Zn3Au (Fm-3m) / PBEsol / crystal density 11.12 g/cc / mean NN distance 2.671 Å / length of lattice vector a 6.169 Å / mean distance between the zinc site and the 8 closest atoms 2.671 Å
AsBeGaTe (No. 1), gap: HSE06, wavelength: 589, thickness: 500 / an independent-particle absorption spectrum (r2SCAN, shifted to HSE06's gap) / calculated energy of the absorption threshold above the fundamental gap 0.34 eV / variation of the optical absorption onset with polarisation 0.28 eV / linear absorption coefficient at a wavelength of 589 nm 0.00 per μm / maximum theoretical power conversion efficiency (PCE) of a solar absorber layer 500 nm thick 13.7 % / optical constant n at 589 nm 3.29 / Δn at 589 nm 0.066
GeSbTi (No. 129) / PBEsol / electrical resistivity at 300 K 21 μΩ-cm
defect chalcopyrite Ga$_2$Se$_4$Zn / PBEsol / CBM effective mass 0.13 m0